Simulation summary

Task: estimate the r²SCAN+rVV10 result for Cs2NbI2Cl4 (I4/mmm).
Answer: energy above hull (E_hull) 11 meV/atom, energy of cohesion 3.58 eV per atom, density 4.06 g/cc and formation energy E_f calculated with spin–orbit coupling (SOC) -1.745 eV per atom

Task: estimate the r²SCAN+rVV10 result for La₃NBr₆ (No. 61).
Answer: energy above hull (E_hull) 0.0 meV/atom, energy of cohesion 4.91 eV per atom and density 5.32 g/cc

Task: estimate the r²SCAN+rVV10 result for TiC₂N₆H₁₂F₆ (No. 12).
Answer: energy above hull (E_hull) 2 meV/atom, energy of cohesion 4.29 eV per atom and density 1.86 g/cc

Task: estimate the r²SCAN+rVV10 result for C₁₄H₁₀N₂ (No. 14).
Answer: energy above hull (E_hull) 171 meV/atom, energy of cohesion 5.41 eV per atom and density 1.48 g/cc

Q: What does r²SCAN+rVV10 give for HgSb₂F₁₂ (No. 2)?
A: The energy above hull (E_hull) is 0.0 meV/atom, the energy of cohesion is 3.47 eV per atom, the density is 5.32 g/cc and the formation energy E_f calculated with spin–orbit coupling (SOC) is -2.325 eV per atom.

Q: What does r²SCAN+rVV10 give for RbLa₂Br₇ (No. 65)?
A: The energy above hull (E_hull) is 97 meV/atom, the energy of cohesion is 4.13 eV per atom and the density is 3.85 g/cc.

Task: estimate the r²SCAN+rVV10 result for C₁₂H₈CuMo₃N₄O₁₁ (No. 2).
Answer: energy above hull (E_hull) 223 meV/atom, energy of cohesion 5.40 eV per atom and density 2.88 g/cc

Task: estimate the r2SCAN result for Cu3InO6 (Cmmm).
Answer: energy above hull (E_hull) 40 meV/atom, energy of cohesion 4.00 eV per atom and density 6.43 g/cc

Task: estimate the r²SCAN+U result for CaNiSbO(PO₄)₂ (No. 62).
Answer: energy above hull (E_hull) 94 meV/atom, density 4.10 g/cc and formation energy E_f calculated with spin–orbit coupling (SOC) -2.298 eV per atom

Measurements on Fe3O2(BO3) (paigeite, Pbam) find a density of 4.7 g/cm³.
Task: estimate the r²SCAN+U result for Fe₃O₂(BO₃) (No. 62).
Answer: energy above hull (E_hull) 0.0 meV/atom and density 4.76 g/cc

Q: What does r²SCAN+U+rVV10 give for Ag₂CoCl₄ (No. 121)?
A: The energy above hull (E_hull) is 75 meV/atom and the density is 4.08 g/cc.

Task: estimate the r²SCAN+rVV10 result for CsHI (No. 71).
Answer: energy above hull (E_hull) 76 meV/atom, energy of cohesion 2.65 eV per atom, density 3.45 g/cc and formation energy E_f calculated with spin–orbit coupling (SOC) -1.118 eV per atom

Q: What does r2SCAN give for SrOsF₆ (No. 2)?
A: The energy above hull (E_hull) is 0.0 meV/atom, the energy of cohesion is 4.69 eV per atom, the density is 6.27 g/cc and the formation energy E_f calculated with spin–orbit coupling (SOC) is -2.801 eV per atom.

Q: What does r2SCAN give for Ag₂HgGeSeS₃ (No. 8)?
A: The energy above hull (E_hull) is 14 meV/atom, the energy of cohesion is 2.96 eV per atom, the density is 5.77 g/cc and the formation energy E_f calculated with spin–orbit coupling (SOC) is -0.278 eV per atom.

Q: What does r2SCAN give for ScAl₂B₂₈ (No. 1)?
A: The energy above hull (E_hull) is 0.0 meV/atom, the energy of cohesion is 6.11 eV per atom and the density is 2.73 g/cc.

Task: estimate the r²SCAN+rVV10 result for Na₃SbTe₃ (No. 198).
Answer: energy above hull (E_hull) 9 meV/atom, energy of cohesion 2.73 eV per atom, density 4.40 g/cc and formation energy E_f calculated with spin–orbit coupling (SOC) -0.763 eV per atom

Task: estimate the r²SCAN+rVV10 result for Ba₄HfP₄ (No. 218).
Answer: energy above hull (E_hull) 0.0 meV/atom, energy of cohesion 4.64 eV per atom, density 4.79 g/cc and formation energy E_f calculated with spin–orbit coupling (SOC) -1.336 eV per atom

Task: estimate the r²SCAN+rVV10 result for Li₃AtBr₂ (No. 9).
Answer: energy above hull (E_hull) 24 meV/atom, density 3.89 g/cc and formation energy E_f calculated with spin–orbit coupling (SOC) -1.472 eV per atom

Task: estimate the r²SCAN+rVV10 result for Ba₃Ag₃InTe₆ (No. 36).
Answer: energy above hull (E_hull) 0.0 meV/atom, energy of cohesion 3.73 eV per atom, density 6.27 g/cc and formation energy E_f calculated with spin–orbit coupling (SOC) -1.119 eV per atom

Task: estimate the r2SCAN result for TaRhCuGa (No. 216).
Answer: energy above hull (E_hull) 100 meV/atom, energy of cohesion 5.39 eV per atom, density 12.07 g/cc and formation energy E_f calculated with spin–orbit coupling (SOC) -0.352 eV per atom

Q: What does r²SCAN+rVV10 give for Cs₂Rb₃Cl₅ (No. 12)?
A: The energy above hull (E_hull) is 54 meV/atom, the energy of cohesion is 3.31 eV per atom and the density is 3.07 g/cc.

Q: What does r2SCAN give for Sr3(AsO4)2 (R-3m)?
A: The energy above hull (E_hull) is 0.0 meV/atom, the energy of cohesion is 5.12 eV per atom and the density is 4.96 g/cc.

Task: estimate the r2SCAN result for AuInSnS₃ (No. 63).
Answer: energy above hull (E_hull) 23 meV/atom, energy of cohesion 3.49 eV per atom, density 6.29 g/cc and formation energy E_f calculated with spin–orbit coupling (SOC) -0.493 eV per atom

Task: estimate the r2SCAN result for Ca₂SnRuO₆ (No. 14).
Answer: energy above hull (E_hull) 39 meV/atom, energy of cohesion 5.33 eV per atom, density 5.51 g/cc and formation energy E_f calculated with spin–orbit coupling (SOC) -2.247 eV per atom

Q: What does r²SCAN+U give for Cs₃FeF₆ (No. 225)?
A: The energy above hull (E_hull) is 6 meV/atom and the density is 4.44 g/cc.

Q: What does r²SCAN+U give for NaCaNpCl6 (P-31c)?
A: The energy above hull (E_hull) is 48 meV/atom and the density is 3.25 g/cc.

Task: estimate the r²SCAN+U result for Na2CoO3 (C2/m).
Answer: energy above hull (E_hull) 43 meV/atom and density 4.21 g/cc

Task: estimate the r²SCAN+rVV10 result for Ag(C₈H₆ON₄S)(PF₆) (No. 8).
Answer: energy above hull (E_hull) 268 meV/atom, energy of cohesion 4.74 eV per atom and density 2.59 g/cc

Q: What does r²SCAN+rVV10 give for Cu2NpBr6 (P21/c)?
A: The energy above hull (E_hull) is 17 meV/atom, the energy of cohesion is 3.53 eV per atom, the density is 5.38 g/cc and the formation energy E_f calculated with spin–orbit coupling (SOC) is -1.071 eV per atom.

Q: What does r2SCAN give for Ca₃Be₆(B₃O₁₀)(BO₃)₂F (No. 176)?
A: The energy above hull (E_hull) is 0.0 meV/atom, the energy of cohesion is 6.45 eV per atom and the density is 3.10 g/cc.

Q: What does r²SCAN+rVV10 give for RbPbInCl₄ (No. 107)?
A: The energy above hull (E_hull) is 127 meV/atom, the energy of cohesion is 3.17 eV per atom, the density is 3.64 g/cc and the formation energy E_f calculated with spin–orbit coupling (SOC) is -1.430 eV per atom.

Q: What does r²SCAN+rVV10 give for LiAgPb₂Br₆ (No. 146)?
A: The energy above hull (E_hull) is 35 meV/atom, the energy of cohesion is 3.02 eV per atom, the density is 5.58 g/cc and the formation energy E_f calculated with spin–orbit coupling (SOC) is -0.974 eV per atom.